Task: estimate the r2SCAN+rVV10 shifted to the HSE06 gap result for Rb4GeP4S12 [C2/c].
Answer: refractive index at long wavelengths 2.12, electronic permittivity 4.51, refractive index at 589 nm 2.22, birefringence at long wavelengths 0.179, birefringence at 589 nm 0.209 and Abbe number 16

Task: estimate the r2SCANh result for BiAl7Ga7As13 [R3].
Answer: calculated band gap 1.67 eV

Task: estimate the r2SCAN+U result for RbCe(SO4)2·H2O [P21/c].
Answer: electrons per atom (filled shells, Rb 4p) 6.0, band centre from the valence band top (filled shells, Rb 4p) -10.04 eV, electrons per atom (filled shells, Ce 5d) 1.1, band centre from the valence band top (filled shells, Ce 5d) -5.97 eV, electrons per atom (filled shells, Ce 4f) 1.2 and band centre from the valence band top (filled shells, Ce 4f) -0.19 eV

Q: What does r2SCAN+U give for V3MnO8 [Cm] (remark: without LO-TO splitting)?
A: The highest zone-center phonon frequency is 961 cm⁻¹.

Task: estimate the r2SCAN+rVV10 with HSE06 band edges result for a hexagonal Ba4Ta2O9(10-12)/tetragonal RbN3(101) heterostructure.
Answer: valence offset (film less substrate) 0.202 eV and conduction offset (film less substrate) 0.243 eV

Q: What does DFT (r2SCAN) give for Sr6CaSn(BO3)6 [R-3]?
A: The quadrupole coupling size (B) is 2.60 MHz and the highest NQR line (B) is 1.33 MHz.

Task: estimate the r2SCAN+rVV10 result for Ca3Ir [Cmcm].
Answer: states at Fermi level with spin-orbit coupling 0.57 per eV per atom and cohesive energy with spin-orbit coupling 3.62 eV/atom

Task: estimate the DFT (r2SCAN) result for KSbTe2 [R3m].
Answer: mean electron effective mass 0.16 electron masses

Q: What does DFT (PBEsol) give for niobium-site tungsten in NbTiGe [I4/mmm] (1 in 10)?
A: The substitution energy is 0.47 eV.

Task: estimate the DFT (r2SCAN) result for ordered Mg2.5Zn0.5Pd2 [P4/mmm].
Answer: mean Bader basin volume (Mg) 5.7 Å³, mean Bader basin volume (Pd) 26.5 Å³ and mean Bader basin volume (Zn) 25.7 Å³

Task: estimate the rVV10 result for plutonium-site lanthanum in PuBr3 [Cmcm] (1 in 6).
Answer: net spin moment of the cell 25 μB and largest spin moment on one atom 4.826 μB

Q: What does r2SCAN+rVV10 with HSE06 band edges give for a 3R-CuCrO2(1-102)/tetragonal MgH2(100) heterostructure?
A: The valence offset (film less substrate) is 1.57 eV and the conduction offset (film less substrate) is -0.0479 eV.

Q: What does hybrid DFT (HSE06) give for Fe3RuTa4 [P4/mmm]?
A: The volume is 15.1 Å³ per atom.

Q: What does DFT (r2SCAN) give for SnHfBiO6 [P42nm]?
A: The field gradient Vzz (Bi) is 14.0 ×10²¹ V/m², the field gradient's asymmetry (Bi) is 0.12, the quadrupole coupling size (Bi) is 143 MHz, the highest NQR line (Bi) is 23.8 MHz, the field gradient Vzz (Hf) is 13.8 ×10²¹ V/m² and the field gradient's asymmetry (Hf) is 0.41.

Q: What does hybrid DFT (HSE06) give for PaLi3Se4 [P2/c]?
A: The calculated band gap is 2.26 eV.

Task: estimate the DFT (r2SCAN) result for Al4CuNi5 [P4/mmm].
Answer: resistivity at 300 K 6.5 μΩ cm

Q: What does DFT-LDA give for SnIn [P4/mmm] (1 + 1 superlattice)?
A: The density of states within about 0.4 eV of the Fermi level is 0.502 states/eV per atom.

Q: What does DFT (r2SCAN) give for LaInGe [Cmcm]?
A: The mean interband ε2 from 800 to 2500 nm is 36.

Q: What does r2SCAN+U give for CuMn6(P3O10)(P2O7)2 [P21/m]?
A: The volume is 12.1 Å³ per atom.

Q: What does r2SCAN+rVV10 give for PtSmGeBr7 [P-1] (remark: 4f levels left out)?
A: The calculated band gap is 2.00 eV.

Task: estimate the DFT (r2SCAN) result for PbPtCd2Sr [I4mm] (on the lattice of SrMg2PtPb).
Answer: lowest optical phonon at the zone centre (negative if imaginary) 35.74 cm⁻¹

Task: estimate the DFT (r2SCAN) result for the (010) surface of Bi2FeSbO8 [Cmmm] (ending in 2 O over Bi2FeSbO4).
Answer: tensile surface stress averaged over directions 1.0 N/m

Q: What does r2SCAN and PBEsol+U give for defect chalcopyrite Ga2MnSe4?
A: The highest polar longitudinal frequency is 270 cm-1.

Task: estimate the DFT (r2SCAN) result for CrWY2C3 [Cm].
Answer: states at Fermi level with spin-orbit coupling 0.42 per eV per atom and cohesive energy with spin-orbit coupling 6.36 eV/atom